Simulation summary

crystal, symmetry, theory, result, experiment
La2Ir3Si5, Ibam, DFT-r2SCAN, energy above hull (E_hull) 0.0 meV per atom; cohesion energy 6.28 eV/atom; Fermi-level density of states 0.36 per eV per atom; bare Sommerfeld coefficient 8.4 mJ/(mol K²); ρ 9.39 g/cc; formation enthalpy with spin-orbit coupling -1.011 eV/atom, -
CoIn2Y6, Imm2, DFT-r2SCAN, energy above hull (E_hull) 43 meV per atom; cohesion energy 4.15 eV/atom; Fermi-level density of states 0.48 per eV per atom; bare Sommerfeld coefficient 10.17 mJ/(mol K²); ρ 5.49 g/cc, -
BaS4Zr2, Cmcm, DFT-r2SCAN, energy above hull (E_hull) 67 meV per atom; cohesion energy 5.60 eV/atom; Fermi-level density of states 0.31 per eV per atom; bare Sommerfeld coefficient 5.18 mJ/(mol K²); ρ 4.69 g/cc, -
Na8O6Pa, R-3, r²SCAN+rVV10, energy above hull (E_hull) 50 meV per atom; cohesion energy 4.21 eV/atom; Fermi-level density of states 0.09 per eV per atom; bare Sommerfeld coefficient 3.3 mJ/(mol K²); ρ 3.08 g/cc; formation enthalpy with spin-orbit coupling -2.013 eV/atom, -
YNi4As2, P42/mnm, DFT-r2SCAN, energy above hull (E_hull) 9 meV per atom; cohesion energy 4.71 eV/atom; Fermi-level density of states 0.73 per eV per atom; bare Sommerfeld coefficient 12.11 mJ/(mol K²); ρ 8.10 g/cc, -
Cu5Ni, C2/m, DFT-r2SCAN, energy above hull (E_hull) 17 meV per atom; cohesion energy 4.00 eV/atom; Fermi-level density of states 0.40 per eV per atom; bare Sommerfeld coefficient 5.64 mJ/(mol K²); ρ 9.28 g/cc, -
Ca2LaScS4, P2/m, DFT-r2SCAN, energy above hull (E_hull) 98 meV per atom; cohesion energy 5.26 eV/atom; Fermi-level density of states 0.43 per eV per atom; bare Sommerfeld coefficient 8.08 mJ/(mol K²); ρ 3.65 g/cc, -
B2CaNi3, P6/mmm, DFT-r2SCAN, energy above hull (E_hull) 30 meV per atom; cohesion energy 5.09 eV/atom; Fermi-level density of states 0.42 per eV per atom; bare Sommerfeld coefficient 5.94 mJ/(mol K²); ρ 6.03 g/cc, -
hexagonal InSc3, P6_3/mmc, DFT-r2SCAN, energy above hull (E_hull) 0.0 meV per atom; cohesion energy 4.00 eV/atom; Fermi-level density of states 0.77 per eV per atom; bare Sommerfeld coefficient 7.32 mJ/(mol K²); ρ 4.48 g/cc, density = 4.38 g/cm³ (hexagonal)
Ag3Ba2In, Cm, DFT-r2SCAN, energy above hull (E_hull) 52 meV per atom; cohesion energy 2.84 eV/atom; Fermi-level density of states 0.48 per eV per atom; bare Sommerfeld coefficient 6.84 mJ/(mol K²); ρ 6.75 g/cc, -
Fe12Ti, I4/mmm, DFT-r2SCAN, energy above hull (E_hull) 111 meV per atom; cohesion energy 4.61 eV/atom; Fermi-level density of states 0.52 per eV per atom; bare Sommerfeld coefficient 15.9 mJ/(mol K²); ρ 7.28 g/cc, -
Li2CrHfS4, P2/m, DFT-r2SCAN, energy above hull (E_hull) 33 meV per atom; cohesion energy 4.60 eV/atom; Fermi-level density of states 0.29 per eV per atom; bare Sommerfeld coefficient 5.36 mJ/(mol K²); ρ 4.46 g/cc; formation enthalpy with spin-orbit coupling -1.493 eV/atom, -